First-principles data

With r²SCAN+rVV10, we obtain for the cubic Ge(110)/cubic Ca3SnO(110) interface an ideal work of separation (W_sep) of 1.63 J/m^2, a minimum atom–atom distance between film and substrate of 2.57 Å and an interface dipole potential of 2.48 eV.
With DFT-r2SCAN, we obtain for CaBi6V4O20 (P-1) a C24 of 5.4 GPa, a C25 of 2.6 GPa, a C26 of 0.3 GPa, a C34 of 7.7 GPa, a C35 of -5.5 GPa and a C36 of 8.8 GPa.
Calculations on CaFe2O6Sn (R3) with r²SCAN+U yield a m*_DOS (electrons) of 2.6 m0, an effective density of states in the conduction band at 300 K of 1.1e+20 per cm³, a separation between the lowest conduction band and the next one of the same spin of 0.10 eV, an energy separation to the opposite-spin conduction band minimum of 0.06 eV, an effective hole mass of 6.2 m0 and a m_h* (DOS) of 8.7 m0.
Calculations on Ba2Pd5Zn12 (R-3m) with DFT-r2SCAN yield a ⟨V_Bader⟩(Ba) of 25.8 Å3, a ⟨V_Bader⟩(Pd) of 18.1 Å3 and a ⟨V_Bader⟩(Zn) of 16.4 Å3.
Calculations on N2OZr2 (C2) with r²SCAN shifted to the HSE06 gap yield an optical absorption edge at 1 μm⁻¹ (direct transitions only) of 3.17 eV, a computed onset energy in excess of the band gap E_g of 0.04 eV, an optical absorption edge at 10 μm⁻¹ (direct transitions only) of 3.47 eV, an α_dir(589 nm) of 0.00 per μm and a photovoltaic efficiency limit of a 0.5 μm film from direct optical transitions of 3.0 %.
Calculations on the tetragonal TiSb2(110)/tetragonal BaS3(001) interface with r²SCAN+rVV10 (remark: this method failed a lab check: work of separation) yield an ideal work of separation (W_sep) of 1.94 J/m^2.
Calculations on Cu2O5W (C2/m) with DFT-r2SCAN yield an E_f of -1.4 eV per atom.
Calculations on a Ca vacancy in Al2CaO6Si (Cc) with DFT-HSE06 (remark: further charges may be stable) yield a (+1/+2) thermodynamic transition level below the conduction band edge of 5.88 eV, a (-1/+1) thermodynamic transition level below the conduction band edge of 5.78 eV, a (-2/-1) thermodynamic transition level above the valence band edge of 1.80 eV and a (-2/-1) thermodynamic transition level below the conduction band edge of 4.85 eV.
Calculations on Te5Y (Cmcm) with r²SCAN+rVV10 yield a reflectivity (450 nm) of 36 %, a reflectivity (550 nm) of 49 %, a reflectivity (633 nm) of 52 % and a reflectivity (650 nm) of 52 %.
Calculations on MnScZr2 (I4/mmm) with DFT-r2SCAN (remark: metallic, and in good metals electrons carry most of the heat) yield a B/G ratio of 2.72, a longitudinal sound velocity v_L of 4.47 km/s, a shear sound velocity of 2.22 km/s, a mean sound speed of 2.49 km/s, a Debye temperature θ_D of 267 K and a theoretical minimum κ_L of 0.64 W m-1 K-1.
Calculations on PtNi2Ge4 (R-3m) (+1.2% biaxial strain in the (0001) plane) with DFT-r2SCAN yield a V/N of 16 A^3/atom.
With r²SCAN+rVV10 with HSE06 band edges, we obtain for tetragonal Ca4Sb2O(001)/rhombohedral ZnCO3(10-14) a barrier height for holes going from Ca4Sb2O to ZnCO3 of 3.25 eV and a barrier height for electrons going from ZnCO3 to Ca4Sb2O of -1.22 eV.